DFT results

We ran r²SCAN on the (21-34) surface plane of NaSnS₂ [#166] (top layer NaSnS₂, then NaSnS₂) and found that its vacuum work function is 4.18 eV.
When the (100) surface of Zr2ReIn [Fm-3m] is calculated with r²SCAN, the vacuum work function is 3.51 eV.